M-type LuTaO4, N_O defect, crystallographic site 8f, atomic coordinates (0.25, 0.47, 0.22) | r²SCAN with HSE06 band edges | transition level above valence band (+3/+2) 1.05 eV | transition level below conduction band (+3/+2) 4.67 eV | transition level above valence band (0/-1) 1.85 eV | transition level below conduction band (0/-1) 3.87 eV
hexagonal ErGaO3 | r²SCAN, quasi-harmonic to first order | mean linear thermal expansion at 300 K by r2SCAN 7.6 10⁻⁶/K | mean linear thermal expansion from 300 to 1000 K by r2SCAN 8.9 10⁻⁶/K | mean Grüneisen parameter at 300 K by r2SCAN 1.49 | thermal pressure coefficient at 300 K by r2SCAN 4.00 MPa/K | thermal expansion along a at 300 K by r2SCAN 11.4 10⁻⁶/K | thermal expansion along b at 300 K by r2SCAN 11.4 10⁻⁶/K
monoclinic Pt3Si (11-1)/C15 MgCu2 (111) interface | r²SCAN+rVV10 | work of separation 3.53 J/m² | shortest distance across 2.44 Å | contact potential 1.26 eV
tetragonal CrMn2Ni in P4/mmm, tetragonal | DFT-r2SCAN | plasma frequency 4.41 eV | rms Fermi velocity 4.54 ×10⁵ m/s | resistivity times mean free path 12.4 ×10⁻¹⁶ Ω m² | lowest plasma frequency 4.00 eV | highest plasma frequency 4.60 eV | resistivity times mean free path along best axis 10.9 ×10⁻¹⁶ Ω m²
LaSc3O6 in Imm2, -1% biaxial strain in the (010) plane | mBJ | hole mass (harmonic mean over directions) 1.367 m_e
triclinic MgZn2In2Se6 in P1, triclinic, +2% (100) biaxial strain, out-of-plane dimension fixed | DFT-HSE06 | lowest optical phonon at the zone centre (negative if imaginary) 48.54 cm⁻¹
orthorhombic CuZnO(AsO4) in Pnnm, orthorhombic | DFT-r2SCAN | formation energy -1.18 eV per atom
β-Ga1.75Al0.25O3/β-Al0.5In0.25Ga1.25O3 interface, (010) orientation, at the in-plane lattice constant of β-Ga2O3 | a dielectric-dependent hybrid + SOC | electron barrier from the first layer into the second 0.001 eV | computed first layer's gap 5.240 eV | computed second layer's gap 5.172 eV
rhombohedral FeV6Sb3O24 in R3, rhombohedral | r²SCAN+U | effective density of valence states at 300 K 1.1e+21 per cm³ | distance to the next valence band of its spin 0.00 eV | distance to the valence top of the other spin 0.01 eV
orthorhombic AgScHfS4 in Imma, orthorhombic, T/K = 300 | DFT-r2SCAN | median free path (heat carriers) 46 nm | median speed (heat carriers) 2.0 km/s | median lifetime (heat carriers) 21 ps
rhombohedral CuRh3O6 in R3, rhombohedral | DFT-r2SCAN | volume 10.3 Å³ per atom
P63/mmc Dy(10-11) on Fm-3m SnTe(110) | r²SCAN+rVV10 (remark: this method failed a lab check: work of separation) | work of separation 2.16 J/m²
monoclinic Ag2Ga2GeO6 in C2/m, monoclinic | DFT-PBEsol | lattice constant a 5.091 Å | lattice constant b 8.832 Å | lattice constant c 6.329 Å | density 6.255 g/cm³ | mean distance to the nearest neighbour 1.953 Å | β of the conventional cell 102.3 °
tetragonal Ti2TaZn in P4/mmm, tetragonal | DFT-r2SCAN | colour CIELAB (L*) 78 | colour CIELAB (a*) -1 | colour CIELAB (b*) 0.00 | colour CIELAB (C*) 1
trigonal La7Y2 in P-31m, trigonal | DFT-r2SCAN | computed band gap 0.00 eV
Ca2MgZnBi4 in C2, Ga substituting for Zn, 1 in 4 | r²SCAN+SOC (remark: doubtful: it includes the strain energy of another functional's geometry) | substitution energy 0.60 eV
rhombohedral Cu2Cr3GeS8 in R-3m, rhombohedral, T/K = 300 | DFT-r2SCAN (remark: metallic, and in good metals electrons carry most of the heat; the lattice part leaves out scattering by electrons, so may be too high) | lattice thermal conductivity 13 W/(m K) | isotopically pure lattice thermal conductivity 13 W/(m K) | lattice thermal conductivity in 100 nm grains 5.1 W/(m K) | lattice thermal diffusivity 6.1 mm²/s | isochoric heat capacity 2.13 MJ/(m³ K) | heat capacity weighted anharmonic linewidth percent of frequency 1.2
GaSnIrS2 in Cm | DFT-r2SCAN | mean longitudinal polar phonon 30 meV
TlPb2YCl8 in P2/m | r²SCAN+rVV10 shifted to the HSE06 gap | refractive index at 589 nm (at 22° from c) 1.95 | refractive index at 589 nm (at 22° from a) 1.97 | refractive index at 589 nm (along b) 2.01
VO2 in P-1 | r²SCAN+U (remark: without LO-TO splitting) | highest zone-center phonon 855 cm⁻¹; vs experiment: VO2 (low-temperature phase, P21/c): highest zone-centre phonon 710 cm⁻¹ (infrared-active, E perpendicular to a_m, infrared spectroscopy)
monoclinic Zr4InN in P2/m, monoclinic | DFT-r2SCAN | elastic constant (C46) 13.2 GPa
orthorhombic Ni5ZnGa2 in Cmmm, orthorhombic | DFT-r2SCAN | electrons per atom (filled shells, Ga 4p) 2.6 | band centre from the Fermi level (filled shells, Ga 4p) -4.36 eV
monoclinic BaSr5S6 in C2/m, monoclinic, T/K = 600 | r²SCAN+rVV10 | cubic forces at classical thermal displacements percent of harmonic 25 | four phonon percent of heat carrying phonons scattering 11
rhombohedral ZrNb2V9 in R-3m, rhombohedral | DFT-r2SCAN | states at the Fermi level 1.16 per eV per atom